Calculated properties

1. monoclinic Na2YBe2Ni7Al12O36 (Pm, No. 6): r²SCAN (remark: the magnetic order is undecided) total magnetic moment 3.0 μB per formula unit
2. orthorhombic Fe2PtCo (Pmm2, No. 25): r²SCAN (remark: another spin order may be lower) total magnetic moment 7.97 μB per formula unit
3. monoclinic EuBO3 (P2_1/c, No. 14): r²SCAN total magnetic moment 6.0 μB/formula unit
4. CaLaAlO4 (Cmcm): HSE net moment per formula unit 0.00 μB
5. SmRh (Pm-3m): DFT-LDA (remark: other calculations of this phase find no net moment) magnetic moment 5.40 μB per formula unit
6. triclinic FeGa8Si7O28 (P1, No. 1): r²SCAN (remark: the magnetic order is undecided) magnetic moment per formula unit 4.00 μB
7. orthorhombic LiCa3NbN4 (Pnna, No. 52): r2SCANh net moment 0.00 μB/formula unit
8. tetragonal LaFeO2S (P4/mmm, No. 123): GGA-PBEsol (remark: another spin order may be lower) net magnetic moment per f.u. 3.25 μB
9. Y2TiN3 (I4/mmm): r²SCAN magnetic moment 0.00 μB/formula unit
10. cubic Fe3Ge (Pm-3m, No. 221): SCAN+rVV10 total magnetic moment 7.70 μB/formula unit
11. orthorhombic Cd2CrMnO5 (Ima2, No. 46): r²SCAN (remark: another spin order may be lower) magnetic moment per formula unit 6.98 μB
12. trigonal Ca23ZnSb8(BO3)8 (P3, No. 143): r2SCANh magnetic moment 0.00 μB/formula unit
13. chalcopyrite CaGeN2: r2SCANh net magnetic moment 0.00 μB per formula unit
14. hexagonal RhCo6Pt (P-6m2, No. 187): PBEsol+SOC magnetic moment per formula unit 11.22 μB
15. rhombohedral ReF6 (R-3, No. 148): r2SCAN+D3(BJ) (remark: another spin order may be lower) net magnetic moment 1.00 μB per formula unit
16. cubic LiTi2S4 (Fd-3m, No. 227): r²SCAN (remark: doubtful) magnetic moment 0.84 μB/formula unit
17. orthorhombic Fr2PdBr2Cl2 (Pmm2, No. 25): r2SCAN+rVV10 magnetic moment 0.00 μB/formula unit
18. KAgHgGeS4 (I-4): r²SCAN magnetic moment 0.00 μB/formula unit
19. orthorhombic CaNiGa2 (Cmcm, No. 63): r²SCAN net magnetic moment 0.00 μB per formula unit
20. monoclinic NaCuAl2Te4 (C2/m, No. 12): r²SCAN net magnetic moment 0.00 μB per formula unit
21. orthorhombic ThTc2O6 (Pnma, No. 62): r²SCAN magnetic moment per formula unit 0.00 μB
22. tetragonal VH2 (I4/mmm, No. 139): r²SCAN total spin moment 0.00 μB/formula unit
23. rhombohedral Ce2OsIr3 (R-3m, No. 166): r²SCAN (remark: the magnetic order is undecided) net moment per formula unit 1.23 μB
24. triclinic Sr3Ca3V5O15 (P1, No. 1): PBE+U (remark: another spin order may be lower) net moment per formula unit 6.99 μB